Crystal  Space group  Theory  Result
LiCuO  I4/mmm  DFT-PBEsol  volume of the conventional unit cell 267.6 Å³; number of formula units Z 8; volume per atom 11.15 Å³
wurtzite BAs  P63mc  CHGNet 0.3.0 (machine-learned potential)  cell volume 56.26 Å³; number of formula units Z 2
BaSr$_3$N$_2$FBr  P2/m  SevenNet-0+D3(BJ) (machine-learned potential)  unit cell volume (Z = 2) 363.6 Å³; volume per atom 22.73 Å³
Zr$_2$Ni$_3$Sn$_2$  R3m  DFT-r2SCAN  conventional cell volume (hexagonal axes) 357.1 Å³; number of formula units Z 3
Ag$_4$NCl  P$\bar{6}$m2  rev-vdW-DF2  unit-cell volume 100.9 Å³; number of formula units Z 1
InS  I4/mcm  PET-MAD-S 1.6 (machine-learned potential)  unit cell volume 408.8 Å³; number of atoms in the cell 16; volume per atom 25.55 Å³
NbWHfTiO$_8$  Pm  MACE-MPA-0 (machine-learned potential)  unit-cell volume (12 atoms) 145.5 Å³; volume per atom 12.12 Å³
CoRu3Si4  Pm  DFT-PBE  unit cell volume 105.8 Å³; number of formula units Z 1
LiPtPd$_2$  P4/mmm  DFT-PBEsol  unit cell volume 55.69 Å³; number of formula units Z 1
PaOI2  R3m  r2SCAN+rVV10  unit cell volume (hexagonal axes) 325.3 Å³; number of atoms in the cell 12
Hg$_4$STe$_3$  P3m1  DFT-r2SCAN  unit cell volume 264.8 Å³; number of formula units Z 1; volume per atom 33.09 Å³
calcium silicon nitride  Pna2$_1$  DFT-r2SCAN  unit cell volume (Z = 4) 198.2 Å³